Q: What does r²SCAN give for the La(3d) photoemission peak of CaFe2O4-type BaLa2O4 (reference: fcc lanthanum, in space group 225)?
A: The core-level binding energy shift due to initial-state effects is -3.89 eV.